r2SCAN with HSE06 band edges predicts that F on O's site in Cs3Y(PO4)2 (P21) (site 2a at 0.43 0.32 0.99, in the growth that favours it most) has an E<sub>form</sub> (E<sub>F</sub> at midgap) of 0.52 eV.